monoclinic In$_{4}$Sn (C2/m) by DFT-HSE06 -> unit cell volume 268.0 Å³, number of atoms in the cell 10, volume per atom 26.80 Å³
Ga4B2As5Sb (P3m1) by SevenNet-0 (machine-learned potential) -> unit-cell volume (Z = 1) 248.1 Å³, volume per atom 20.68 Å³
trigonal Sr$_{4}$MnO$_{5}$ (P3m1) by r2SCAN+U -> volume of the conventional unit cell (Z = 2) 331.8 Å³, volume per atom 16.59 Å³
monoclinic C$_{10}$H$_{12}$N$_{2}$ (Cc) by rVV10 -> unit cell volume 825.0 Å³, number of atoms in the cell 96
tetragonal Mg$_{2}$CdZnO$_{4}$ (I$\bar{4}$2m) by DFT-HSE06 -> unit cell volume 205.5 Å³, number of formula units Z 2
orthorhombic HfP$_{2}$S$_{6}$ (Fdd2) by MACE-MPA-0 (machine-learned potential) -> cell volume 2052 Å³, number of atoms in the cell 72
orthorhombic AgB$_{3}$O$_{5}$ (Pna2$_{1}$) by DFT-r2SCAN -> unit cell volume 333.4 Å³, number of formula units Z 4
tetragonal In$_{2}$GaP$_{2}$As (I4mm) by MACE-MPA-0 (machine-learned potential) -> unit cell volume (12 atoms) 247.4 Å³, volume per atom 20.61 Å³
alpha-LiH$_{2}$N by DFT-PBEsol -> cell volume V 246.4 Å³, number of atoms in the cell 32, volume per atom 7.701 Å³
hexagonal YZn$_{3}$N$_{3}$ (P6$_{3}$/mmc) by DFT-PBEsol -> unit cell volume 169.5 Å³, number of atoms in the cell 14
Ga5PSb4 (Cm) by DFT-PBEsol -> unit-cell volume 532.6 Å³, number of formula units Z 2, volume per atom 26.63 Å³
MoSe3 (P21/m) by r2SCAN+rVV10 -> unit cell volume 174.0 Å³, number of atoms in the cell 8
Nb3W2Mo3 (P-1) by DFT-PBEsol (remark: doubtful: it relaxed to a cell whose proportions differ from the given one's by over 8%) -> cell volume V 129.1 Å³, number of atoms in the cell 8, volume per atom 16.13 Å³
monoclinic Hg$_{8}$Bi (C2/m) by r2SCAN+rVV10 -> unit cell volume (18 atoms) 472.7 Å³, volume per atom 26.26 Å³
trigonal ZnCdSeTe (P3m1) by DFT-PBEsol -> unit cell volume 112.3 Å³, number of formula units Z 1, volume per atom 28.08 Å³
tetragonal In$_{4}$AlAs$_{5}$ (I$\bar{4}$) by PW91 -> conventional cell volume 571.5 Å³, number of formula units Z 2, volume per atom 28.58 Å³
cubic potassium auride (KAu) (Fm$\bar{3}$m) by CHGNet 0.3.0 (machine-learned potential) -> unit cell volume (Z = 4) 321.4 Å³, volume per atom 40.17 Å³
cubic Cu$_{3}$OI (Pm$\bar{3}$m) by DFT-PBEsol -> unit-cell volume 71.90 Å³, number of atoms in the cell 5
CaMg3Ag2 (P63/mmc) by DFT-r2SCAN -> unit cell volume (Z = 2) 267.5 Å³
cubic MoRhCu$_{4}$ (F$\bar{4}$3m) by DFT-r2SCAN -> unit cell volume 296.1 Å³, number of atoms in the cell 24, volume per atom 12.34 Å³
MnCoPtSi (F-43m) by DFT-r2SCAN -> unit cell volume (Z = 4) 208.3 Å³, volume per atom 13.02 Å³
orthorhombic Sc$_{2}$OS$_{2}$ (Cmc2$_{1}$) by r2SCAN+D3(BJ) -> cell volume V 323.0 Å³, number of atoms in the cell 20
thoreaulite (SnTa$_{2}$O$_{6}$) by DFT-HSE06 -> cell volume V 467.7 Å³, number of formula units Z 4
Ta2WTi2C5 (P3m1) by DFT-PBEsol -> conventional cell volume 107.8 Å³, number of atoms in the cell 10
triclinic LiCuInAlTe$_{2}$S$_{2}$ (P1) by vdW-DF2 -> conventional cell volume (Z = 1) 217.4 Å³, volume per atom 27.18 Å³
orthorhombic AgScZr$_{2}$ (Pmm2) by DFT-r2SCAN -> unit cell volume (4 atoms) 86.96 Å³
trigonal Ga$_{4}$NPAs$_{2}$ (P3m1) by PET-OMAD-S (machine-learned potential) -> unit cell volume 152.5 Å³, number of atoms in the cell 8
orthorhombic silicon(IV) selenide (SiSe$_{2}$) (C222$_{1}$) by rev-vdW-DF2 -> volume of the unit cell (Z = 8) 683.2 Å³
monoclinic PbS$_{2}$O$_{5}$ (P2$_{1}$/c) by PET-OMat-S (machine-learned potential) -> unit cell volume (Z = 4) 555.4 Å³, volume per atom 17.36 Å³
tetragonal Sc$_{5}$ZrAl$_{4}$ (P4/mmm) by DFT-r2SCAN -> volume of the conventional unit cell 201.5 Å³, number of atoms in the cell 10
TaNbC2 (P-3m1) by MACE-MPA-0 (machine-learned potential) -> unit cell volume 47.14 Å³, number of atoms in the cell 4
trigonal caesium hexafluorozirconate (Cs$_{2}$ZrF$_{6}$) (P$\bar{3}$m1) by r2SCAN0 -> volume of the conventional unit cell 175.0 Å³, number of atoms in the cell 9